Computed values

Within DFT-r2SCAN, orthorhombic NbSi3CGe3 in Pmm2, #25 is found to have a volume of the unit cell of 151.6 Å³ and a number of formula units Z of 1.
Within DFT-PBEsol, trigonal Cd2SnS3 in P-3m1, #164 is found to have a unit cell volume (Z = 1) of 125.8 Å³.
tetragonal LuNi2B2C (lutetium nickel borocarbide) in I4/mmm, #139 was studied in DFT-PBEsol, where its unit-cell volume (Z = 2) equals 123.3 Å³.
tetragonal Na2Al2SnAs4 in P-42_1m, #113 was studied in r²SCAN+rVV10, where its unit cell volume equals 426.1 Å³, its number of atoms in the cell equals 18 and its volume per atom equals 23.67 Å³.
Within DFT-r2SCAN, cubic ScRhSe in F-43m, #216 is found to have a cell volume V (Z = 4) of 222.4 Å³.
Within SevenNet-0+D3(BJ) (machine-learned potential), tetragonal Al2AsBi in P-4m2, #115 is found to have a volume of the conventional unit cell (4 atoms) of 107.0 Å³.
Within r²SCAN+rVV10, monoclinic U2ZrS6 in C2/m, #12 is found to have a cell volume (Z = 2) of 464.9 Å³.
Within rev-vdW-DF2, orthorhombic SiSe2 in Ibam is found to have a unit cell volume (12 atoms) of 331.9 Å³ and a volume per atom of 27.66 Å³.
Sc5SiTe4 in I4/m was studied in DFT-r2SCAN, where its unit-cell volume equals 493.4 Å³, its number of atoms in the cell equals 20 and its volume per atom equals 24.67 Å³.
Within r²SCAN+rVV10, tetragonal Ti3Ni2Al in P4/mmm, #123 is found to have a unit-cell volume of 85.17 Å³ and a number of atoms in the cell of 6.
Within r²SCAN+U, monoclinic Co3ZrO5 in Pc, #7 is found to have a conventional cell volume of 844.6 Å³ and a number of atoms in the cell of 72.
Within r²SCAN+rVV10, orthorhombic LaNbF7 in Pmmn, #59 is found to have a cell volume V (18 atoms) of 246.1 Å³ and a volume per atom of 13.67 Å³.
Within DFT-r2SCAN, orthorhombic VPdSi in Pnma, #62 is found to have a unit cell volume (Z = 4) of 170.9 Å³.
ZrZnSnAl in Pmmm was studied in DFT (LDA), where its unit-cell volume equals 70.92 Å³ and its number of formula units Z equals 1.
Within DFT-r2SCAN, cubic Mg6SiO8 in Fm-3m, #225 is found to have a volume of the conventional unit cell (Z = 4) of 573.0 Å³.
Within PET-OMAD-S (machine-learned potential), trigonal MgSc3In2 in P-3m1, #164 is found to have a unit-cell volume of 260.2 Å³ and a number of formula units Z of 2.
orthorhombic Nb3Ru6AlAg2 in Immm, #71 was studied in DFT-r2SCAN, where its volume of the conventional unit cell equals 361.9 Å³ and its number of formula units Z equals 2.
orthorhombic Al3PAs2 in Imm2, #44 was studied in r²SCAN+D3(BJ), where its volume of the unit cell (Z = 2) equals 262.1 Å³.
hexagonal Zr2GeN in P6_3/mmc, #194 was studied in DFT-r2SCAN, where its unit cell volume (8 atoms) equals 126.9 Å³ and its volume per atom equals 15.86 Å³.
Within DFT-PBEsol, Ca3Ga2O6 in R-3c is found to have a unit cell volume (hexagonal axes, 66 atoms) of 890.9 Å³.
TlGaPAs in Pmm2 was studied in DFT-PBEsol, where its unit cell volume equals 98.98 Å³, its number of formula units Z equals 1 and its volume per atom equals 24.74 Å³.
Within DFT-r2SCAN, tetragonal La3AuIn2 in P4/mmm, #123 is found to have a cell volume V (6 atoms) of 177.1 Å³ and a volume per atom of 29.51 Å³.
Within DFT-r2SCAN, hexagonal Sc2Fe3Al in P6_3/mmc, #194 is found to have a conventional cell volume of 183.4 Å³, a number of atoms in the cell of 12 and a volume per atom of 15.28 Å³.
tetragonal ordered Hf0.25Zr0.75Se2 in P-4m2, #115 was studied in MACE-MPA-0 (machine-learned potential), where its volume of the conventional unit cell equals 291.2 Å³ and its number of atoms in the cell equals 12.